Computed values

r²SCAN+rVV10 gives Mn3TeS8 in R-3m an E_hull of 59 meV atom⁻¹, a crystal binding energy relative to isolated atoms of 3.67 eV atom⁻¹, a DOS at the Fermi level of 0.23 per eV per atom, a band-structure Sommerfeld coefficient γ_band of 6.5 mJ/(mol K²), a calculated density of 3.81 g/cc and a formation energy with SOC of -0.537 eV atom⁻¹. PBEsol+DMFT predicts that Co₂Pd in P-62m has a γ of 73.29 mJ/(mol K²). r2SCAN meta-GGA gives Mg6ZrO8 in Fm-3m a heat capacity at constant volume (50 K) of 16 J/(mol K), a heat capacity at constant volume (100 K) of 84 J/(mol K), a heat capacity at constant volume (200 K) of 218 J/(mol K), a heat capacity at constant volume (298 K) of 285 J/(mol K), a heat capacity at constant volume (600 K) of 348 J/(mol K) and a heat capacity at constant volume (1000 K) of 364 J/(mol K). r2SCAN meta-GGA gives TaVW₄Mo₂ in P-4m2 an E_hull of 21 meV atom⁻¹, a crystal binding energy relative to isolated atoms of 7.07 eV atom⁻¹, a DOS at the Fermi level of 0.41 per eV per atom, a band-structure Sommerfeld coefficient γ_band of 7.68 mJ/(mol K²), a calculated density of 15.3 g/cc and a formation energy with SOC of -0.092 eV atom⁻¹. PBEsol+DMFT gives WMoRhPt in Pmmm a γ of 7.668 mJ/(mol K²). r²SCAN+rVV10 predicts that Tl₃NbSe₄ in I-43m has a heat capacity at constant volume (50 K) of 124.0 J/(mol K), a heat capacity at constant volume (100 K) of 162.4 J/(mol K), a heat capacity at constant volume (200 K) of 185.6 J/(mol K), a heat capacity at constant volume (298 K) of 192.8 J/(mol K), a heat capacity at constant volume (600 K) of 197.6 J/(mol K) and a heat capacity at constant volume (1000 K) of 199.2 J/(mol K). r2SCAN meta-GGA predicts that SrAu₂Zn₅ in Immm has an E_hull of 59 meV atom⁻¹, a crystal binding energy relative to isolated atoms of 2.34 eV atom⁻¹, a DOS at the Fermi level of 0.38 per eV per atom, a band-structure Sommerfeld coefficient γ_band of 7.20 mJ/(mol K²), a calculated density of 8.83 g/cc and a formation energy with SOC of -0.349 eV atom⁻¹. Experimentally, Li13Sn5 (P-3m1) has a density of 3.46 g/cm³. r2SCAN meta-GGA gives Li₁₃Sn₅ in P-3m1 an E_hull of 0.0 meV atom⁻¹, a crystal binding energy relative to isolated atoms of 2.48 eV atom⁻¹, a DOS at the Fermi level of 0.17 per eV per atom, a band-structure Sommerfeld coefficient γ_band of 7.2 mJ/(mol K²), a calculated density of 3.51 g/cc and a formation energy with SOC of -0.441 eV atom⁻¹. r2SCAN meta-GGA predicts that Hf₂AlBi₃ in P-4m2 has an E_hull of 77 meV atom⁻¹, a crystal binding energy relative to isolated atoms of 4.04 eV atom⁻¹, a DOS at the Fermi level of 0.40 per eV per atom, a band-structure Sommerfeld coefficient γ_band of 5.58 mJ/(mol K²), a calculated density of 11.59 g/cc and a formation energy with SOC of -0.165 eV atom⁻¹. r2SCAN meta-GGA gives Mg₂(SO₃)(SO₄) in P-1 a heat capacity at constant volume (50 K) of 30 J/(mol K), a heat capacity at constant volume (100 K) of 75 J/(mol K), a heat capacity at constant volume (200 K) of 141 J/(mol K), a heat capacity at constant volume (298 K) of 182 J/(mol K), a heat capacity at constant volume (600 K) of 238 J/(mol K) and a heat capacity at constant volume (1000 K) of 260 J/(mol K). PET-OMAD-S (machine-learned potential) predicts that RuAl in R-3m has an average linear CTE at 300 K of 8.258 ppm/°C, a Grüneisen parameter at 300 K of 1.810, a Cp (300 K) of 44.98 J/(mol K) and an entropy at 298.15 K of 51.48 J/(mol K). PBEsol+DMFT gives Lu₂Fe₁₇ in R-3m a γ of 293.4 mJ/(mol K²). r2SCAN meta-GGA predicts that Ba3Sn in P63/m has an E_hull of 60 meV atom⁻¹, a crystal binding energy relative to isolated atoms of 2.86 eV atom⁻¹, a DOS at the Fermi level of 0.57 per eV per atom, a band-structure Sommerfeld coefficient γ_band of 5.36 mJ/(mol K²), a calculated density of 4.79 g/cc and a formation energy with SOC of -0.518 eV atom⁻¹. r2SCAN meta-GGA gives LaGe in Cmcm a heat capacity at constant volume (50 K) of 22.4 J/(mol K), a heat capacity at constant volume (100 K) of 39.4 J/(mol K), a heat capacity at constant volume (200 K) of 46.8 J/(mol K), a heat capacity at constant volume (298 K) of 48.4 J/(mol K), a heat capacity at constant volume (600 K) of 49.6 J/(mol K) and a heat capacity at constant volume (1000 K) of 49.8 J/(mol K). r²SCAN+rVV10 gives MgIn₂SnAs₄ in I-42m a heat capacity at constant volume (50 K) of 68.0 J/(mol K), a heat capacity at constant volume (100 K) of 128.0 J/(mol K), a heat capacity at constant volume (200 K) of 175.2 J/(mol K), a heat capacity at constant volume (298 K) of 188.0 J/(mol K), a heat capacity at constant volume (600 K) of 196.8 J/(mol K) and a heat capacity at constant volume (1000 K) of 198.4 J/(mol K). r2SCAN meta-GGA predicts that Y₆MgCo₂ in Immm has an E_hull of 29 meV atom⁻¹, a crystal binding energy relative to isolated atoms of 4.04 eV atom⁻¹, a DOS at the Fermi level of 1.04 per eV per atom, a band-structure Sommerfeld coefficient γ_band of 22.14 mJ/(mol K²) and a calculated density of 4.79 g/cc. r2SCAN meta-GGA predicts that Hf2Se3 in P21/m has an E_hull of 36 meV atom⁻¹, a crystal binding energy relative to isolated atoms of 5.49 eV atom⁻¹, a DOS at the Fermi level of 0.11 per eV per atom, a band-structure Sommerfeld coefficient γ_band of 1.35 mJ/(mol K²), a calculated density of 8.49 g/cc and a formation energy with SOC of -1.426 eV atom⁻¹. PET-OMAD-S (machine-learned potential) predicts that MgMoN2 in P63/mmc (at 6 GPa) has an entropy at 298.15 K of 46.36 J/(mol K). r²SCAN+rVV10 predicts that LaErPdTe₃ in P2₁/m (remark: 4f levels left out) has an E_hull of 5 meV atom⁻¹, a DOS at the Fermi level of 0.03 per eV per atom, a band-structure Sommerfeld coefficient γ_band of 0.42 mJ/(mol K²), a calculated density of 7.69 g/cc and a formation energy with SOC of -1.494 eV atom⁻¹. r2SCAN meta-GGA predicts that RbAg₅Se₃ in P4/nbm has an E_hull of 7 meV atom⁻¹, a crystal binding energy relative to isolated atoms of 2.91 eV atom⁻¹, a DOS at the Fermi level of 0.06 per eV per atom, a band-structure Sommerfeld coefficient γ_band of 1.17 mJ/(mol K²) and a calculated density of 6.94 g/cc. r2SCAN meta-GGA predicts that Fe-doped CoAl (Fe on 3/10 Co sites) has a relative volume of formation of -15.9 %, an enthalpy of formation of -0.435 eV/atom and a signed distance to the convex hull of competing phases (negative if stable) of -0.0030 eV/atom. r²SCAN+U predicts that WMo2O6 in P42/mnm has a 50 K vibrational entropy of 8.1 J/(mol K), a 100 K vibrational entropy of 34.2 J/(mol K), a 200 K vibrational entropy of 99.9 J/(mol K), a 298 K vibrational entropy of 160.2 J/(mol K), a 600 K vibrational entropy of 292.5 J/(mol K) and a 1000 K vibrational entropy of 401.4 J/(mol K). DFT (PBEsol) gives InAlS₂ in I4/mcm an entropy at 298.15 K of 125.96 J/(mol K). r2SCAN meta-GGA predicts that ScHf₂Ir₄Zn in R-3m has an E_hull of 28 meV atom⁻¹, a crystal binding energy relative to isolated atoms of 6.76 eV atom⁻¹, a DOS at the Fermi level of 0.44 per eV per atom, a band-structure Sommerfeld coefficient γ_band of 8.24 mJ/(mol K²), a calculated density of 15.77 g/cc and a formation energy with SOC of -0.906 eV atom⁻¹. r²SCAN+rVV10, harmonic, at constant volume gives Ag₂BeSiSe₄ in I-4 an isochoric heat capacity at 298 K from r2SCAN harmonic lattice dynamics of 179.2 J/(mol K). Measurements on ZrN (Fm-3m) find a melting point of 2980 °C (NaCl type, at 0.1 MPa). PET-MAD corrected by r²SCAN, by thermodynamic integration predicts that cubic ZrN has a m.p. of 3789 K, a heat of fusion by a potential corrected by DFT of 124.0 kJ/mol and a relative volume change upon melting from a DFT-corrected interatomic potential of 26.7 %. r2SCAN meta-GGA predicts that In₂Al in C2/c has a crystal binding energy relative to isolated atoms of 2.71 eV atom⁻¹, a DOS at the Fermi level of 0.41 per eV per atom, a band-structure Sommerfeld coefficient γ_band of 2.88 mJ/(mol K²) and a calculated density of 6.08 g/cc. r²SCAN+rVV10 gives a-GeSbSe (atomic ratio Ge:Sb:Se = 26:30:44) (remark: a learned potential made the glass) a vibrational entropy at 300 K of 5.12 k_B per atom and a zero-point vibrational energy of 24.1 meV atom⁻¹. r2SCAN meta-GGA predicts that Ba3Al10GeO20 in C2/m has a heat capacity at constant volume (50 K) of 75 J/(mol K), a heat capacity at constant volume (100 K) of 204 J/(mol K), a heat capacity at constant volume (200 K) of 432 J/(mol K), a heat capacity at constant volume (298 K) of 578 J/(mol K), a heat capacity at constant volume (600 K) of 758 J/(mol K) and a heat capacity at constant volume (1000 K) of 813 J/(mol K). PBEsol+DMFT predicts that NbNi2Al5 in I4/mmm has a γ of 5.136 mJ/(mol K²). r²SCAN+rVV10 gives BaPtAs in P-6m2 an E_hull of 23 meV atom⁻¹, a crystal binding energy relative to isolated atoms of 4.93 eV atom⁻¹, a DOS at the Fermi level of 0.55 per eV per atom, a band-structure Sommerfeld coefficient γ_band of 3.90 mJ/(mol K²), a calculated density of 8.79 g/cc and a formation energy with SOC of -1.098 eV atom⁻¹. r2SCAN meta-GGA gives Bi₂Cu₅B₄O₁₄ in P-1 a heat capacity at constant volume (50 K) of 88 J/(mol K), a heat capacity at constant volume (100 K) of 192 J/(mol K), a heat capacity at constant volume (200 K) of 335 J/(mol K), a heat capacity at constant volume (298 K) of 422 J/(mol K), a heat capacity at constant volume (600 K) of 542 J/(mol K) and a heat capacity at constant volume (1000 K) of 590 J/(mol K).